DFT results

## Mn₆Zn₃O₁₆ (space group P2₁, #4)
r2SCAN+U results
hole effective density of states (Nv) at room temperature: 4.4e+20 cm^-3
valence-band separation Ev1 − Ev2 within the VBM spin channel: 0.00 eV
energy separation between the spin-up and spin-down valence-band maxima: 0.56 eV

## Nb₁₂TaSb₃ (space group Pmmm, #47), titanium on the niobium site (Ti_Nb) (site 3 of 5), 4.17% Ti-doped
TM results
DOS within ~0.4 eV of EF: 0.812 states/eV per atom

## LaCoNiP2 (space group I-4m2)
GGA-PBEsol results
total magnetic moment per atom: 0.22 μ_B/atom

## olivine-type TbNaGeO₄
r²SCAN results
ion-clamped dielectric constant: 3.09
ε0 − ε∞: 5.36
refractive index: 1.76
birefringence magnitude: 0.048
below-gap reflectance: 0.076
clamped-ion polarisability: 9.59 Å³ per formula unit

## α-lithia
r²SCAN results
specific heat at constant volume at 298 K: 1.72 J g⁻¹ K⁻¹

## AlAuTe₂ (space group Ibam, #72)
r2SCAN+rVV10 results
mass density: 6.80 g/cc
ΔE vs. competing phases: 7 meV per atom
cohesive energy (E_coh): 3.48 eV atom⁻¹

## CBrN (space group Imm2, #44)
HSE06+BSE results
ground-state direct-exciton binding energy: 2.790 eV
EX (lowest bright state): 5.466 eV
589 nm refractive index with excitonic contributions included: 1.757

## ordered Ba₀.₅Sr₁.₅Ge (space group Pmc2₁, #26), free carriers (electrons)
HSE06 + spin-orbit coupling results
Seebeck coefficient at room temperature and a carrier concentration of 1e+18 cm⁻³: -311 μV K⁻¹
Seebeck coefficient at room temperature and a carrier concentration of 1e+19 cm⁻³: -138 μV K⁻¹
Seebeck coefficient at room temperature and a carrier concentration of 1e+20 cm⁻³: -42 μV K⁻¹